Computed values

compound, space group, theory, result
Tl₃Ba₂PaS₆, C2/m, r2SCAN+rVV10, Pa 5f orbital occupancy per atom 1.6; normalized first moment of the occupied Pa 5f projected density of states about the VBM -1.06 eV; S 3p orbital occupancy per atom 4.8; normalized first moment of the occupied S 3p projected density of states about the VBM -1.63 eV
Mg₃GeTe₄, I-42m, r2SCAN+rVV10, Ge 4s orbital occupancy per atom 2.0; normalized first moment of the occupied Ge 4s projected density of states about the VBM -7.22 eV; Ge 4p orbital occupancy per atom 2.0; Te 5s orbital occupancy per atom 1.8; normalized first moment of the occupied Te 5s projected density of states about the VBM -11.27 eV; Te 5p orbital occupancy per atom 5.1
SrCaMgZn, F-43m, DFT-r2SCAN, "Zn 3d orbital occupancy per atom 10; zinc 3d band centre (filled states only, Fermi level at zero) -7.00 eV"
MnNiIr₂, I-4m2, DFT-r2SCAN, "Mn 3d orbital occupancy per atom 5.6; manganese 3d band centre (filled states only, Fermi level at zero) -2.98 eV; Ni 3d orbital occupancy per atom 8.8; nickel 3d band centre (filled states only, Fermi level at zero) -2.12 eV; Ir 5d orbital occupancy per atom 8.0; iridium 5d band centre (filled states only, Fermi level at zero) -3.64 eV"
MnRh₆SiAs₃, P-6m2, DFT-r2SCAN, "As 4s orbital occupancy per atom 1.6; arsenic 4s band centre (filled states only, Fermi level at zero) -12.42 eV; As 4p orbital occupancy per atom 3.4; arsenic 4p band centre (filled states only, Fermi level at zero) -5.01 eV"
C₁₄H₁₄N₂Na₂O₅, Pc, r2SCAN+rVV10, H 1s orbital occupancy per atom 0.6; normalized first moment of the occupied H 1s projected density of states about the VBM -6.61 eV
Ca2Au4Ga3Ge, P-4m2, DFT-r2SCAN, "Au 5d orbital occupancy per atom 9.6; gold 5d band centre (filled states only, Fermi level at zero) -5.26 eV; Ga 4s orbital occupancy per atom 1.5; gallium 4s band centre (filled states only, Fermi level at zero) -6.55 eV; Ga 4p orbital occupancy per atom 2.6; gallium 4p band centre (filled states only, Fermi level at zero) -3.26 eV"
HfPtAl₂, Cmcm, DFT-r2SCAN, "Hf 5d orbital occupancy per atom 3.0; hafnium 5d band centre (filled states only, Fermi level at zero) -2.82 eV; Pt 5d orbital occupancy per atom 8.9; platinum 5d band centre (filled states only, Fermi level at zero) -4.83 eV; Al 3p orbital occupancy per atom 2.3; aluminum 3p band centre (filled states only, Fermi level at zero) -4.01 eV"
TaPd₆Sn, P4/mmm, DFT-r2SCAN, "Ta 5d orbital occupancy per atom 3.6; tantalum 5d band centre (filled states only, Fermi level at zero) -3.91 eV; Pd 4d orbital occupancy per atom 9.3; palladium 4d band centre (filled states only, Fermi level at zero) -3.67 eV; Sn 5s orbital occupancy per atom 1.4; tin 5s band centre (filled states only, Fermi level at zero) -8.08 eV"
Mg₈In₃Bi₂, Cmmm, DFT-r2SCAN, "In 5s orbital occupancy per atom 1.6; indium 5s band centre (filled states only, Fermi level at zero) -5.72 eV; In 5p orbital occupancy per atom 3.4; indium 5p band centre (filled states only, Fermi level at zero) -2.64 eV; Bi 6s orbital occupancy per atom 1.9; bismuth 6s band centre (filled states only, Fermi level at zero) -11.55 eV"
Zr₆ZnGa, P4/mmm, DFT-r2SCAN, "Zr 4d orbital occupancy per atom 3.2; zirconium 4d band centre (filled states only, Fermi level at zero) -1.43 eV; Zn 3d orbital occupancy per atom 9.9; zinc 3d band centre (filled states only, Fermi level at zero) -6.82 eV; Ga 4s orbital occupancy per atom 1.2; gallium 4s band centre (filled states only, Fermi level at zero) -6.73 eV"
La₂Ru₂Zn, C2/c, DFT-r2SCAN, "La 5d orbital occupancy per atom 2.3; lanthanum 5d band centre (filled states only, Fermi level at zero) -2.18 eV; La 4f orbital occupancy per atom 0.3; lanthanum 4f band centre (filled states only, Fermi level at zero) -1.56 eV; Ru 4d orbital occupancy per atom 7.5; ruthenium 4d band centre (filled states only, Fermi level at zero) -1.89 eV"
rock-salt neodymium nitride, -, DFT-r2SCAN, Nd 5d orbital occupancy per atom 1.5; normalized first moment of the occupied Nd 5d projected density of states about the VBM -1.73 eV; N 2p orbital occupancy per atom 4.1; normalized first moment of the occupied N 2p projected density of states about the VBM -1.50 eV
Gd2OsB6, Pbam, DFT-r2SCAN, "Gd 5d orbital occupancy per atom 2.1; gadolinium 5d band centre (filled states only, Fermi level at zero) -4.11 eV; Gd 4f orbital occupancy per atom 7.1; gadolinium 4f band centre (filled states only, Fermi level at zero) -4.45 eV; Os 5d orbital occupancy per atom 6.6; osmium 5d band centre (filled states only, Fermi level at zero) -3.49 eV"
Sc7Rh2Te2, Imm2, DFT-r2SCAN, "Sc 3d orbital occupancy per atom 1.8; scandium 3d band centre (filled states only, Fermi level at zero) -1.74 eV; Rh 4d orbital occupancy per atom 8.4; rhodium 4d band centre (filled states only, Fermi level at zero) -2.81 eV; Te 5s orbital occupancy per atom 1.7; tellurium 5s band centre (filled states only, Fermi level at zero) -12.50 eV"
K3VO4·7H2O, P21, DFT-r2SCAN, K 3p orbital occupancy per atom 6.0; normalized first moment of the occupied K 3p projected density of states about the VBM -11.17 eV; V 3d orbital occupancy per atom 3.0; normalized first moment of the occupied V 3d projected density of states about the VBM -2.21 eV; O 2p orbital occupancy per atom 5.0; normalized first moment of the occupied O 2p projected density of states about the VBM -2.49 eV
ErRu2Si2, I4/mmm, DFT-r2SCAN, "Er 5d orbital occupancy per atom 1.9; erbium 5d band centre (filled states only, Fermi level at zero) -2.86 eV; Ru 4d orbital occupancy per atom 7.6; ruthenium 4d band centre (filled states only, Fermi level at zero) -2.51 eV; Si 3p orbital occupancy per atom 2.8; silicon 3p band centre (filled states only, Fermi level at zero) -3.63 eV"
YMgNi₂In₄, Amm2, DFT-r2SCAN, "Y 4d orbital occupancy per atom 2.2; yttrium 4d band centre (filled states only, Fermi level at zero) -2.36 eV; Ni 3d orbital occupancy per atom 9.0; nickel 3d band centre (filled states only, Fermi level at zero) -1.70 eV; In 5s orbital occupancy per atom 1.1; indium 5s band centre (filled states only, Fermi level at zero) -5.99 eV"
C₂₆H₂₈Cl₂N₄O₂RuS₂, C2, r2SCAN+rVV10, Cl 3p orbital occupancy per atom 5.1; normalized first moment of the occupied Cl 3p projected density of states about the VBM -4.18 eV
Rh₂SiSb, P2₁/m, DFT-r2SCAN, "Sb 5p orbital occupancy per atom 3.2; antimony 5p band centre (filled states only, Fermi level at zero) -4.29 eV"
BaSnRuO₆, P-31c, DFT-r2SCAN, Ba 5p orbital occupancy per atom 5.9; normalized first moment of the occupied Ba 5p projected density of states about the VBM -10.76 eV; Sn 5s orbital occupancy per atom 0.6; normalized first moment of the occupied Sn 5s projected density of states about the VBM -6.21 eV; Sn 5p orbital occupancy per atom 0.8; normalized first moment of the occupied Sn 5p projected density of states about the VBM -4.14 eV
TiZnSn, Amm2, DFT-r2SCAN, "Ti 3d orbital occupancy per atom 3.2; titanium 3d band centre (filled states only, Fermi level at zero) -1.64 eV; Zn 3d orbital occupancy per atom 9.9; zinc 3d band centre (filled states only, Fermi level at zero) -7.77 eV; Sn 5s orbital occupancy per atom 1.5; tin 5s band centre (filled states only, Fermi level at zero) -8.20 eV"
ZrTeSeS, P21/m, r2SCAN+rVV10, "Zr 4d orbital occupancy per atom 2.8; Te 5s orbital occupancy per atom 1.9; tellurium 5s band centre (filled states only, Fermi level at zero) -11.01 eV; Te 5p orbital occupancy per atom 4.0; tellurium 5p band centre (filled states only, Fermi level at zero) -2.88 eV; Se 4p orbital occupancy per atom 4.4"
Na₂YAcSe₄, P2/m, r2SCAN+rVV10, Y 4d orbital occupancy per atom 1.7; Ac 6d orbital occupancy per atom 1.9; Ac 5f orbital occupancy per atom 0.5; normalized first moment of the occupied Ac 5f projected density of states about the VBM -2.06 eV; Se 4p orbital occupancy per atom 4.8; normalized first moment of the occupied Se 4p projected density of states about the VBM -1.33 eV
ScNiPdSi₃, I4/mmm, DFT-r2SCAN, "Si 3p orbital occupancy per atom 2.9; silicon 3p band centre (filled states only, Fermi level at zero) -3.98 eV"
SrPtPoO₆, P312, DFT-r2SCAN, Pt 5d orbital occupancy per atom 7.5; normalized first moment of the occupied Pt 5d projected density of states about the VBM -3.80 eV; Po 6p orbital occupancy per atom 1.4; normalized first moment of the occupied Po 6p projected density of states about the VBM -5.22 eV; O 2p orbital occupancy per atom 4.9; normalized first moment of the occupied O 2p projected density of states about the VBM -2.96 eV
Y₂ScHf₃N₆, C2/m, DFT-r2SCAN, "N 2p orbital occupancy per atom 4.2; nitrogen 2p band centre (filled states only, Fermi level at zero) -4.84 eV"
Ta2IrGa3, P63/mmc, DFT-r2SCAN, "Ga 4p orbital occupancy per atom 2.3; gallium 4p band centre (filled states only, Fermi level at zero) -4.67 eV"
RbKSc₂Br₈, R-3, r2SCAN+rVV10, Rb 4p orbital occupancy per atom 6.0; normalized first moment of the occupied Rb 4p projected density of states about the VBM -9.21 eV; K 3p orbital occupancy per atom 6.0; normalized first moment of the occupied K 3p projected density of states about the VBM -11.66 eV; Sc 3d orbital occupancy per atom 1.6; Br 4p orbital occupancy per atom 5.5
CrSb(SeO₃)₄, P2₁/c, r2SCAN+U, Se 4p orbital occupancy per atom 2.1; normalized first moment of the occupied Se 4p projected density of states about the VBM -5.46 eV; O 2p orbital occupancy per atom 4.8; normalized first moment of the occupied O 2p projected density of states about the VBM -3.41 eV
FeRu, P4/mmm, DFT-r2SCAN, "Fe 3d orbital occupancy per atom 6.4; iron 3d band centre (filled states only, Fermi level at zero) -3.52 eV; Ru 4d orbital occupancy per atom 7.5; ruthenium 4d band centre (filled states only, Fermi level at zero) -2.73 eV"
CaCrGe₂O₆, P2₁/c, r2SCAN+U, Cr 3d orbital occupancy per atom 4.4; normalized first moment of the occupied Cr 3d projected density of states about the VBM -1.85 eV; Ge 4s orbital occupancy per atom 0.6; normalized first moment of the occupied Ge 4s projected density of states about the VBM -10.11 eV; Ge 4p orbital occupancy per atom 1.0; normalized first moment of the occupied Ge 4p projected density of states about the VBM -7.10 eV